DFT results

* Er2Au2Sn [P42/mnm]: r²SCAN (remark: 4f levels left out) distance to the convex hull 38 meV per atom, D(EF) 0.29 per eV per atom, Sommerfeld parameter γ from the bare DOS at EF 3.35 mJ/(mol K²), ρ_calc 12.48 g/cc, formation energy per atom including spin-orbit coupling -0.943 eV per atom
* Y₃Mg₃RhCuAu [P6̄]: r²SCAN distance to the convex hull 0.0 meV per atom, cohesive energy (E_coh) 3.90 eV per atom, D(EF) 0.83 per eV per atom, Sommerfeld parameter γ from the bare DOS at EF 17.64 mJ/(mol K²), ρ_calc 6.03 g/cc, formation energy per atom including spin-orbit coupling -0.552 eV per atom
* Pd₅CdAl₄ [P4/mmm]: r²SCAN distance to the convex hull 18 meV per atom, cohesive energy (E_coh) 4.42 eV per atom, D(EF) 0.31 per eV per atom, Sommerfeld parameter γ from the bare DOS at EF 7.4 mJ/(mol K²), ρ_calc 8.46 g/cc
* Sc₄CoGa₁₂ [Im3̄m]: r²SCAN distance to the convex hull 15 meV per atom, cohesive energy (E_coh) 3.74 eV per atom, D(EF) 0.25 per eV per atom, Sommerfeld parameter γ from the bare DOS at EF 10.0 mJ/(mol K²), ρ_calc 6.39 g/cc
* Mg6IrZn5 [P2/m]: r²SCAN distance to the convex hull 73 meV per atom, cohesive energy (E_coh) 2.23 eV per atom, D(EF) 0.28 per eV per atom, Sommerfeld parameter γ from the bare DOS at EF 8.0 mJ/(mol K²), ρ_calc 5.52 g/cc, formation energy per atom including spin-orbit coupling -0.160 eV per atom
* Au₄InGe [C2/m]: r²SCAN distance to the convex hull 69 meV per atom, cohesive energy (E_coh) 3.35 eV per atom, D(EF) 0.28 per eV per atom, Sommerfeld parameter γ from the bare DOS at EF 4.02 mJ/(mol K²), ρ_calc 13.41 g/cc, formation energy per atom including spin-orbit coupling -0.027 eV per atom
* Zr₅GaSb₂ [I4/mcm]: r²SCAN distance to the convex hull 0.0 meV per atom, cohesive energy (E_coh) 5.35 eV per atom, D(EF) 0.52 per eV per atom, Sommerfeld parameter γ from the bare DOS at EF 9.76 mJ/(mol K²), ρ_calc 7.47 g/cc, formation energy per atom including spin-orbit coupling -0.799 eV per atom
* Sc₅Si₂Bi [I4/mcm]: r²SCAN distance to the convex hull 24 meV per atom, cohesive energy (E_coh) 4.72 eV per atom, D(EF) 0.73 per eV per atom, Sommerfeld parameter γ from the bare DOS at EF 13.68 mJ/(mol K²), ρ_calc 4.78 g/cc, formation energy per atom including spin-orbit coupling -0.741 eV per atom
* La₂IrZn₂ [C2/m]: r²SCAN distance to the convex hull 12 meV per atom, cohesive energy (E_coh) 4.15 eV per atom, D(EF) 0.70 per eV per atom, Sommerfeld parameter γ from the bare DOS at EF 8.25 mJ/(mol K²), ρ_calc 8.14 g/cc, formation energy per atom including spin-orbit coupling -0.550 eV per atom
* AgBi₄Te₇ [P3̄m1]: r2SCAN+rVV10 distance to the convex hull 26 meV per atom, cohesive energy (E_coh) 2.78 eV per atom, D(EF) 0.56 per eV per atom, Sommerfeld parameter γ from the bare DOS at EF 15.8 mJ/(mol K²), ρ_calc 7.73 g/cc, formation energy per atom including spin-orbit coupling -0.146 eV per atom
* Sc6PtZn5 [Cmmm]: r²SCAN distance to the convex hull 0.0 meV per atom, cohesive energy (E_coh) 3.68 eV per atom, D(EF) 0.63 per eV per atom, Sommerfeld parameter γ from the bare DOS at EF 17.9 mJ/(mol K²), ρ_calc 6.00 g/cc, formation energy per atom including spin-orbit coupling -0.578 eV per atom
* Hf₃Zr₃MnSn₂ [P6̄2m]: r²SCAN distance to the convex hull 19 meV per atom, cohesive energy (E_coh) 5.48 eV per atom, D(EF) 0.67 per eV per atom, Sommerfeld parameter γ from the bare DOS at EF 14.22 mJ/(mol K²), ρ_calc 9.39 g/cc, formation energy per atom including spin-orbit coupling -0.381 eV per atom
* YRh₃SiB [P6̄m2]: r²SCAN distance to the convex hull 81 meV per atom, cohesive energy (E_coh) 6.09 eV per atom, D(EF) 0.29 per eV per atom, Sommerfeld parameter γ from the bare DOS at EF 4.14 mJ/(mol K²), ρ_calc 8.28 g/cc
* TaPdCu4 [F-43m]: r²SCAN distance to the convex hull 21 meV per atom, cohesive energy (E_coh) 4.71 eV per atom, D(EF) 0.65 per eV per atom, Sommerfeld parameter γ from the bare DOS at EF 9.18 mJ/(mol K²), ρ_calc 11.72 g/cc, formation energy per atom including spin-orbit coupling -0.103 eV per atom
* Ti₂FeGa [P4/mmm]: r²SCAN distance to the convex hull 31 meV per atom, cohesive energy (E_coh) 4.59 eV per atom, D(EF) 0.46 per eV per atom, Sommerfeld parameter γ from the bare DOS at EF 4.36 mJ/(mol K²), ρ_calc 6.28 g/cc
* CaY₂InO [P4/mmm]: r²SCAN distance to the convex hull 15 meV per atom, cohesive energy (E_coh) 4.70 eV per atom, D(EF) 0.40 per eV per atom, Sommerfeld parameter γ from the bare DOS at EF 4.75 mJ/(mol K²), ρ_calc 5.28 g/cc
* ScHf₄Ti [C2]: r²SCAN distance to the convex hull 33 meV per atom, cohesive energy (E_coh) 5.67 eV per atom, D(EF) 0.64 per eV per atom, Sommerfeld parameter γ from the bare DOS at EF 9.12 mJ/(mol K²), ρ_calc 10.28 g/cc, formation energy per atom including spin-orbit coupling 0.022 eV per atom
* Pd₇SnP₂ [I4/mmm]: r²SCAN distance to the convex hull 16 meV per atom, cohesive energy (E_coh) 4.40 eV per atom, D(EF) 0.47 per eV per atom, Sommerfeld parameter γ from the bare DOS at EF 11.2 mJ/(mol K²), ρ_calc 9.90 g/cc, formation energy per atom including spin-orbit coupling -0.518 eV per atom
* K₆SnF₁₂ [R3̄]: r²SCAN distance to the convex hull 54 meV per atom, cohesive energy (E_coh) 3.62 eV per atom, D(EF) 0.68 per eV per atom, Sommerfeld parameter γ from the bare DOS at EF 30.6 mJ/(mol K²), ρ_calc 2.65 g/cc, formation energy per atom including spin-orbit coupling -2.624 eV per atom
* Ca₂PuIr₂ [Immm]: r²SCAN distance to the convex hull 0.0 meV per atom, cohesive energy (E_coh) 4.88 eV per atom, D(EF) 0.49 per eV per atom, Sommerfeld parameter γ from the bare DOS at EF 5.75 mJ/(mol K²), ρ_calc 10.1 g/cc, formation energy per atom including spin-orbit coupling -0.535 eV per atom
* LaYIn₄ [Imm2]: r²SCAN distance to the convex hull 28 meV per atom, cohesive energy (E_coh) 3.55 eV per atom, D(EF) 0.55 per eV per atom, Sommerfeld parameter γ from the bare DOS at EF 7.74 mJ/(mol K²), ρ_calc 7.01 g/cc
* Zr4CoNiBi2 [Pm]: r²SCAN distance to the convex hull 85 meV per atom, cohesive energy (E_coh) 4.96 eV per atom, D(EF) 0.59 per eV per atom, Sommerfeld parameter γ from the bare DOS at EF 11.20 mJ/(mol K²), ρ_calc 8.95 g/cc, formation energy per atom including spin-orbit coupling -0.354 eV per atom
* Rb₂TlNpSe₄ [P2/m]: r2SCAN+rVV10 distance to the convex hull 54 meV per atom, cohesive energy (E_coh) 3.72 eV per atom, D(EF) 0.24 per eV per atom, Sommerfeld parameter γ from the bare DOS at EF 4.56 mJ/(mol K²), ρ_calc 6.12 g/cc, formation energy per atom including spin-orbit coupling -1.230 eV per atom
* FeCo₇ [P4/mmm]: r²SCAN distance to the convex hull 45 meV per atom, cohesive energy (E_coh) 4.73 eV per atom, D(EF) 0.54 per eV per atom, Sommerfeld parameter γ from the bare DOS at EF 10.16 mJ/(mol K²), ρ_calc 8.88 g/cc
* La₂MgIr₃Al₄ [P4̄m2]: r²SCAN distance to the convex hull 96 meV per atom, cohesive energy (E_coh) 5.28 eV per atom, D(EF) 0.74 per eV per atom, Sommerfeld parameter γ from the bare DOS at EF 17.5 mJ/(mol K²), ρ_calc 8.32 g/cc, formation energy per atom including spin-orbit coupling -0.741 eV per atom
* Sr₂Pt₄GaAl₃ [P4̄m2]: r²SCAN distance to the convex hull 7 meV per atom, cohesive energy (E_coh) 5.02 eV per atom, D(EF) 0.46 per eV per atom, Sommerfeld parameter γ from the bare DOS at EF 10.8 mJ/(mol K²), ρ_calc 9.31 g/cc, formation energy per atom including spin-orbit coupling -1.005 eV per atom
* NiPdP [P6̄2m]: r²SCAN distance to the convex hull 47 meV per atom, cohesive energy (E_coh) 4.51 eV per atom, D(EF) 0.62 per eV per atom, Sommerfeld parameter γ from the bare DOS at EF 4.41 mJ/(mol K²), ρ_calc 8.70 g/cc
* Ti3Nb2Mn3 [Immm]: r²SCAN distance to the convex hull 38 meV per atom, cohesive energy (E_coh) 4.63 eV per atom, D(EF) 1.05 per eV per atom, Sommerfeld parameter γ from the bare DOS at EF 19.84 mJ/(mol K²), ρ_calc 6.66 g/cc
* Sc₂CoRhGa₄ [Amm2]: r²SCAN distance to the convex hull 41 meV per atom, cohesive energy (E_coh) 4.35 eV per atom, D(EF) 0.56 per eV per atom, Sommerfeld parameter γ from the bare DOS at EF 10.64 mJ/(mol K²), ρ_calc 6.90 g/cc
* MgInBi [F-43m]: r2SCAN+rVV10 distance to the convex hull 96 meV per atom, cohesive energy (E_coh) 2.42 eV per atom, D(EF) 0.017 per eV per atom, Sommerfeld parameter γ from the bare DOS at EF 0.12 mJ/(mol K²), ρ_calc 6.68 g/cc, formation energy per atom including spin-orbit coupling -0.071 eV per atom
* Zr₄BiSb [I4mm]: r²SCAN distance to the convex hull 0.0 meV per atom, cohesive energy (E_coh) 5.18 eV per atom, D(EF) 0.65 per eV per atom, Sommerfeld parameter γ from the bare DOS at EF 9.24 mJ/(mol K²), ρ_calc 8.27 g/cc, formation energy per atom including spin-orbit coupling -0.563 eV per atom
* Ca₂CoC [I4̄2d]: r²SCAN distance to the convex hull 84 meV per atom, cohesive energy (E_coh) 4.16 eV per atom, D(EF) 0.12 per eV per atom, Sommerfeld parameter γ from the bare DOS at EF 1.16 mJ/(mol K²), ρ_calc 2.81 g/cc